Simulation summary

crystal	space group	case	functional	diffusion barrier of fluorine vacancies along the easiest route [eV]
Ba2NiF6	I4/mmm	ion: F, by: vacancy, directions: 1	r2SCAN+U+rVV10 (on a learned potential's structures, which DFT didn't relax again where its forces were small, with any size correction from that potential's own relaxations)	0.58